Formula & Method & Remark & Result \\
\hline
AlInP$_{2}$(100) (P$\bar{4}$m2) [zincblende (110)]/AlGaAs$_{2}$(100) (P$\bar{4}$m2) [zincblende (110)] heterojunction & r2SCAN+rVV10 with dielectric-dependent hybrid r2SCAN band edges & not checked against measurements & VBM of AlInP$_{2}$ relative to AlGaAs$_{2}$ -0.42 eV; CBM of AlInP$_{2}$ relative to AlGaAs$_{2}$ 0.10 eV \\
LaGaO$_{3}$(100) (Pnma)/Si$_{3}$N$_{4}$(10$\bar{1}$0) (P31c) heterojunction & r2SCAN+rVV10 with HSE06 band edges & - & VBM of LaGaO$_{3}$ relative to Si$_{3}$N$_{4}$ -2.17 eV; CBM of LaGaO$_{3}$ relative to Si$_{3}$N$_{4}$ -2.81 eV \\
InVO$_{4}$(010) (Cmcm)/Al$_{4}$C$_{3}$(0001) (R$\bar{3}$m) heterojunction & r2SCAN+rVV10 with HSE06 band edges & - & VBM of InVO$_{4}$ relative to Al$_{4}$C$_{3}$ -3.54 eV; CBM of InVO$_{4}$ relative to Al$_{4}$C$_{3}$ -1.03 eV \\
F-43m ZnSe(100) on F-43m CuBr(100), fit 2 & r2SCAN+rVV10 with dielectric-dependent hybrid r2SCAN band edges & not checked against measurements & VBM of ZnSe relative to CuBr -0.71 eV; CBM of ZnSe relative to CuBr -0.64 eV \\
I4/mcm SrS2(112) on P41212 SiO2(100) & r2SCAN+rVV10 with HSE06 band edges & - & VBM of SrS$_{2}$ relative to SiO$_{2}$ 4.75 eV; CBM of SrS$_{2}$ relative to SiO$_{2}$ -0.43 eV \\
InP(110) (F$\bar{4}$3m)/BaTe(100) (Fm$\bar{3}$m) heterojunction & r2SCAN+rVV10 with HSE06 band edges & - & VBM of InP relative to BaTe -0.0648 eV; CBM of InP relative to BaTe -0.727 eV \\
Na$_{2}$PtO$_{2}$(011) (Immm)/Si(110) (Fd$\bar{3}$m) heterojunction, lattice match 2 & r2SCAN+rVV10 with HSE06 band edges & - & VBM of Na$_{2}$PtO$_{2}$ relative to Si -1.05 eV; CBM of Na$_{2}$PtO$_{2}$ relative to Si 1.02 eV \\
WSe$_{2}$(0001) (P6$_{3}$/mmc)/ZnSnP$_{2}$(101) (I$\bar{4}$2d) heterojunction & r2SCAN+rVV10 with HSE06 band edges & - & VBM of WSe$_{2}$ relative to ZnSnP$_{2}$ 0.369 eV; CBM of WSe$_{2}$ relative to ZnSnP$_{2}$ 0.0672 eV \\
R-3c Fe2O3(01-12) on R-3 MgTiO3(01-12), fit 2 & r2SCAN+rVV10 with HSE06 band edges & - & VBM of Fe$_{2}$O$_{3}$ relative to MgTiO$_{3}$ 1.15 eV; CBM of Fe$_{2}$O$_{3}$ relative to MgTiO$_{3}$ -0.669 eV \\
GeTe(100) (Fm$\bar{3}$m)/CrCl$_{3}$(0001) (R$\bar{3}$) heterojunction & r2SCAN+rVV10 with HSE06 band edges & - & VBM of GeTe relative to CrCl$_{3}$ 3.42 eV; CBM of GeTe relative to CrCl$_{3}$ -0.214 eV \\
BN(0001) (P6$_{3}$/mmc)/BaGeO$_{3}$(001) (P2$_{1}$2$_{1}$2$_{1}$) heterojunction & r2SCAN+rVV10 with HSE06 band edges & - & VBM of BN relative to BaGeO$_{3}$ 0.16 eV; CBM of BN relative to BaGeO$_{3}$ 0.17 eV \\
MoTe$_{2}$(0001) (P6$_{3}$/mmc)/BeS(110) (F$\bar{4}$3m) heterojunction, lattice match 3 & r2SCAN+rVV10 with HSE06 band edges & - & VBM of MoTe$_{2}$ relative to BeS 2.20 eV; CBM of MoTe$_{2}$ relative to BeS -0.674 eV \\
NaF(100) (Fm$\bar{3}$m)/CsHgF$_{3}$(100) (Pm$\bar{3}$m) heterojunction & r2SCAN+rVV10 with HSE06 band edges & - & VBM of NaF relative to CsHgF$_{3}$ -1.87 eV; CBM of NaF relative to CsHgF$_{3}$ 4.64 eV \\
BN(0001) (P6$_{3}$/mmc)/CaAgAs(10$\bar{1}$0) (P$\bar{6}$2m) heterojunction & r2SCAN+rVV10 with HSE06 band edges & - & VBM of BN relative to CaAgAs -3.71 eV \\
PbSe(100) (Fm$\bar{3}$m)/CdTe(100) (F$\bar{4}$3m) heterojunction & r2SCAN+rVV10 with HSE06 band edges & - & VBM of PbSe relative to CdTe 0.60 eV \\
I-42d MgGeP2(001) on P-4m2 InGaAs2(001) [zincblende (100)] & r2SCAN+rVV10 & not checked against measurements & VBM of MgGeP$_{2}$ relative to InGaAs$_{2}$ -0.69 eV; CBM of MgGeP$_{2}$ relative to InGaAs$_{2}$ 0.76 eV \\
LiF(100) (Fm$\bar{3}$m)/CaTe(100) (Fm$\bar{3}$m) heterojunction & r2SCAN+rVV10 with HSE06 band edges & - & VBM of LiF relative to CaTe -5.92 eV; CBM of LiF relative to CaTe 3.90 eV \\
R-3m Sr3V2O8(0001) on P63mc BeO(0001)A & r2SCAN+rVV10 with HSE06 band edges & - & VBM of Sr$_{3}$V$_{2}$O$_{8}$ relative to BeO -0.94 eV; CBM of Sr$_{3}$V$_{2}$O$_{8}$ relative to BeO -5.30 eV \\
AgInS$_{2}$(110) (I$\bar{4}$2d)/CdSiAs$_{2}$(110) (I$\bar{4}$2d) heterojunction & DFT-HSE06 & not checked against measurements & VBM of AgInS$_{2}$ relative to CdSiAs$_{2}$ -0.72 eV; CBM of AgInS$_{2}$ relative to CdSiAs$_{2}$ -0.73 eV \\
Aea2 Si2CN4(100) on I-42d CuInTe2(110) & r2SCAN+rVV10 with HSE06 band edges & - & VBM of Si$_{2}$CN$_{4}$ relative to CuInTe$_{2}$ -2.19 eV; CBM of Si$_{2}$CN$_{4}$ relative to CuInTe$_{2}$ 2.74 eV \\
CdSe(110) (F$\bar{4}$3m)/CaF$_{2}$(110) (Fm$\bar{3}$m) heterojunction & r2SCAN+rVV10 with HSE06 band edges & - & VBM of CdSe relative to CaF$_{2}$ 3.63 eV; CBM of CdSe relative to CaF$_{2}$ -4.47 eV \\
Ba$_{3}$V$_{2}$O$_{8}$(01$\bar{1}$5) (R$\bar{3}$m)/CuI(110) (F$\bar{4}$3m) heterojunction & r2SCAN+rVV10 with HSE06 band edges & - & VBM of Ba$_{3}$V$_{2}$O$_{8}$ relative to CuI -2.80 eV; CBM of Ba$_{3}$V$_{2}$O$_{8}$ relative to CuI -0.0182 eV \\
MgO(100) (Fm$\bar{3}$m)/ZnSe(100) (F$\bar{4}$3m) heterojunction, lattice match 2 & r2SCAN+rVV10 with HSE06 band edges & - & VBM of MgO relative to ZnSe -1.88 eV; CBM of MgO relative to ZnSe 2.48 eV \\
Fm-3m NaBr(100) on F-43m GaAs(110) & r2SCAN+rVV10 with HSE06 band edges & - & VBM of NaBr relative to GaAs -2.29 eV; CBM of NaBr relative to GaAs 1.74 eV \\